DFT results

| Formula | Symmetry | Functional | Result |
|---|---|---|---|
| Ca4Si5Ge3 | R3m | DFT (PBEsol) | unit cell volume (hexagonal axes, 36 atoms) 812.2 Å³ |
| B1 SrO | - | DFT-LDA | unit cell volume (Z = 4) 131.0 Å³; volume per atom 16.38 Å³ |
| PbSn3S4 | Cmmm | DFT (PBEsol) | unit cell volume 386.2 Å³; number of atoms in the cell 16 |
| Pd3Ba2As | No. 25 | r2SCAN meta-GGA | unit cell volume (Z = 1) 157.2 Å³; volume per atom 26.20 Å³ |
| Ag3PdBa2 | No. 69 | r2SCAN meta-GGA | unit cell volume 1378 Å³; number of formula units Z 8 |
| NbHf2TiC4 | No. 25 | MACE-MPA-0 (machine-learned potential) | unit cell volume (Z = 1) 93.82 Å³; volume per atom 11.73 Å³ |
| MnCa2Si2O7 | No. 113 | HSE06 hybrid DFT | unit cell volume (24 atoms) 318.7 Å³ |
| Cd2AsBr | No. 122 | DFT (PBEsol) | unit cell volume (16 atoms) 486.8 Å³ |